{"formula": "Zr2Pt2GaBi", "sg": "I-42d", "xc": "r²SCAN", "lowest optical phonon frequency at Γ (imaginary shown as negative) [cm^-1]": 82.05, "Tr(κL)/3 at room temperature [W/m·K]": 8.656, "basal-plane (⊥ c) lattice thermal conductivity at room temperature [W/m·K]": 8.868, "κph ∥ c at room temperature [W/m·K]": 8.234, "average κL at room temperature (isotopically pure) [W/m·K]": 8.741}
{"formula": "Ba2Ag3Zn4Sn", "sg": "P-4m2", "xc": "r²SCAN", "elastic shear modulus [GPa]": 13.4, "Young's modulus [GPa]": 36.9, "Poisson's ratio σ": 0.38, "theoretical density [g/cm3]": 6.84, "bulk modulus [GPa]": 51.2}
{"formula": "Tl2Mn(SO4)2·6H2O", "sg": "P21/c", "xc": "r2SCAN+U+rVV10 and HSE06", "band center of the strongest IR absorption [cm^-1]": 3250, "IIR of the strongest band [km/mol]": 3932, "sum of IR intensities [km/mol]": 30841, "highest longitudinal-optic (LO) polar mode frequency [cm^-1]": 3508}
{"formula": "NiAgSb4", "sg": "P21/c", "xc": "r²SCAN", "bandwidth of hyperbolic dispersion [eV]": 0.00, "mean imaginary part of the interband dielectric function from 800 to 2500 nm": 53}
{"formula": "NiAs2O4", "sg": "P42/mbc", "case": "at 300 K", "xc": "r2SCAN+U", "κL along a in a single 100 nm grain [W/m·K]": 3.4, "grain-interior phonon thermal conductivity parallel to b at 100 nm grain size [W/m·K]": 3.4, "lattice thermal conductivity along the c axis within a single 100 nm grain [W/m·K]": 6.1}
{"formula": "KH3N3C3O3Cl", "sg": "R3m", "xc": "OFR2", "cell volume per atom [Å³/atom]": 15.3}
{"formula": "La7Ni16", "sg": "I-42m", "xc": "r²SCAN", "remark": "metallic, and in good metals electrons carry most of the heat", "κel at room temperature from the Wiedemann–Franz relation [W/m·K]": 4.4, "K/μ": 3.83, "P-wave velocity VP [km/s]": 4.13, "transverse sound velocity [km/s]": 1.82, "average sound velocity [km/s]": 2.05, "characteristic Debye temperature Θ [K]": 240, "glass limit of κ_lat [W/m·K]": 0.67}
{"formula": "InVO4(011) [Cmcm]/LaYO3(110) [Pnma]", "xc": "r2SCAN+rVV10 with HSE06 band edges", "valence band offset (InVO4 relative to LaYO3) [eV]": -1.44, "conduction band offset (InVO4 relative to LaYO3) [eV]": -3.15}
{"formula": "Ca3Au2Zn2As4", "sg": "P-3m1", "xc": "r²SCAN", "electronic DOS at the Fermi energy [per eV per atom]": 0.030}
{"formula": "LiTlGeF6", "sg": "P312", "xc": "r²SCAN", "nearest-neighbour Ge–F distance [Å]": 1.81, "nearest-neighbour Li–F distance [Å]": 2.03, "nearest-neighbour Tl–F distance [Å]": 2.78}
{"formula": "V2Cu3Ir3", "sg": "P-6m2", "xc": "PET-MAD-S 1.6 (machine-learned potential)", "C44 [GPa]": 83.40, "Hill-averaged Poisson ratio": 0.293, "polycrystalline P-wave velocity [km/s]": 5.200, "aggregate shear-wave velocity VS [km/s]": 2.814, "Debye temperature (elastic) [K]": 397.0}
{"formula": "Hf3IrAu2Al3", "sg": "P-62m", "case": "at 12 GPa", "xc": "DFT-LDA", "cell volume per atom [Å³/atom]": 16.1}
{"formula": "TiAl3", "sg": "Pm-3m", "case": "on the lattice of TiRu3", "xc": "r²SCAN", "mean nearest-neighbour (NN) spacing [Å]": 2.705, "average nearest-neighbor distance at the 12-coordinate Al site [Å]": 2.705}
{"formula": "AgMgRhF6", "sg": "P-31c", "case": "at 600 K", "xc": "r²SCAN", "κL along a in a single 100 nm grain [W/m·K]": 1.4, "grain-interior phonon thermal conductivity parallel to b at 100 nm grain size [W/m·K]": 1.4, "lattice thermal conductivity along the c axis within a single 100 nm grain [W/m·K]": 0.60}
{"formula": "SnSe2 on InSe", "xc": "HSE06 with r2SCAN's spin-orbit shift", "calculated band gap of InSe [eV]": 2.388, "calculated band gap of SnSe2 [eV]": 1.452}
{"formula": "La5Y3O12", "sg": "I212121", "xc": "r²SCAN", "K/μ": 2.62, "P-wave velocity VP [km/s]": 5.82, "transverse sound velocity [km/s]": 2.93, "average sound velocity [km/s]": 3.28, "characteristic Debye temperature Θ [K]": 380, "glass limit of κ_lat [W/m·K]": 0.98}
{"formula": "nordenskiöldine (CaSn(BO3)2)", "xc": "Boltzmann equation in r2SCAN", "fraction of the phonon thermal conductivity carried by interband tunneling at room temperature (r2SCAN BTE) [%]": 2.27, "κL anisotropy (max/min) at room temperature from the r²SCAN phonon BTE": 1.69, "lowest directional κL at room temperature (r2SCAN) [W/m·K]": 7.70, "average relative linewidth ⟨Γ/ω⟩ at room temperature from the r2SCAN phonon Boltzmann equation [%]": 1.25, "mean κ_lat at room temperature obtained by solving the phonon Boltzmann equation with r2SCAN force constants [W/m·K]": 11.16}
{"formula": "Mg2Cu2AgZn5", "sg": "P4/mbm", "xc": "r²SCAN", "unscreened intraband plasma energy [eV]": 6.13, "unscreened plasma energy (minimum over polarisation directions) [eV]": 5.68, "lowest-energy plasmon [eV]": 11.83, "plasmonic FOM (−Re ε/Im ε) at 633 nm": 1.5, "total solar absorptance of an opaque surface [%]": 19, "VLT (10 nm film) [%]": 21}
{"formula": "PdAl2", "sg": "Fm-3m", "case": "(110) biaxial strain, ε∥ = -1.5%, ε⊥ = 0", "xc": "optB88-vdW", "mean density of states in a window of roughly ±0.2 eV centred on EF [states/eV per atom]": 0.380, "mean Fermi speed [10⁵ m/s]": 10.58}
{"formula": "V2PdPt5", "sg": "Pbam", "xc": "r²SCAN", "nearest-neighbour V–Pt distance [Å]": 2.74, "nearest-neighbour Pd–Pt distance [Å]": 2.75, "distance between nearest platinum atoms [Å]": 2.75}
{"formula": "Ti6RhGa", "sg": "Pmna", "xc": "r²SCAN", "cell volume per atom [Å³/atom]": 15.9}
{"formula": "NbGe2(10-10) [P6222] on AgScSe2(10-10) [P-3m1]", "xc": "r2SCAN+rVV10", "remark": "this method failed a lab check: work of separation", "ideal work of separation (W_sep) [J m-2]": 1.40}
{"formula": "Ba2Ir2Sn2B", "sg": "C2/m", "xc": "r²SCAN", "average Bader volume per Ba atom [Å3]": 28.0, "average Bader volume per Ir atom [Å3]": 28.7, "average Bader volume per Sn atom [Å3]": 29.5, "average Bader volume per B atom [Å3]": 11.2}
{"formula": "BiCo4O8", "sg": "C2/m", "xc": "HSE", "largest unsigned sphere-projected magnetic moment among cobalt sites [Bohr magnetons]": 0.96}
{"formula": "Zr4CSb2N", "sg": "P-3m1", "xc": "r²SCAN", "ε2^inter(0.5 eV)": 52, "ε2^inter(0.75 eV)": 35, "ε2^inter(1 eV)": 27, "ε2^inter(1.25 eV)": 29, "ε2^inter(1.5 eV)": 28, "ε2^inter(2 eV)": 16}
{"formula": "O1-NiO2", "case": "uniaxial strain ε = +0.8% along [1-100]", "xc": "HSE06+D3", "remark": "doubtful", "me* [m_0]": 0.85}
{"formula": "Li3Cr3SiO8", "sg": "R-3m", "xc": "r2SCAN+SOC", "magnetic anisotropy constant K [MJ/m³]": 0.24, "MCA energy [meV per magnetic atom]": 0.067}
{"formula": "Sc2TeSe", "sg": "P63/mmc", "xc": "r²SCAN", "elastic shear modulus [GPa]": 43.3, "Young's modulus [GPa]": 110, "Poisson's ratio σ": 0.27, "theoretical density [g/cm3]": 5.45, "bulk modulus [GPa]": 79.0, "A^U": 0.72}
{"formula": "RbHSO4", "sg": "Pc", "case": "missing O atom (V_O), Wyckoff position 2a (0.5, 0.19, 0.08)", "xc": "r2SCAN with HSE06 band edges", "remark": "further charges may be stable", "unpaired-spin count for q = +2": 0.00, "unpaired-spin count for q = +1": 1, "unpaired-spin count for q = 0": 0.00}
{"formula": "AgBi3O6", "sg": "Cmc21", "xc": "r²SCAN", "density of states at the Fermi level with spin-orbit coupling [per eV per atom]": 0.17}
{"formula": "RbH2I3O9", "sg": "P1", "xc": "r²SCAN", "elastic shear modulus [GPa]": 13.1, "Young's modulus [GPa]": 33.1, "Poisson's ratio σ": 0.26, "theoretical density [g/cm3]": 4.48, "bulk modulus [GPa]": 22.8, "A^U": 0.45}
{"formula": "Pt9In2Sb", "sg": "P4/mmm", "xc": "r²SCAN", "calculated band gap Eg [eV]": 0.00}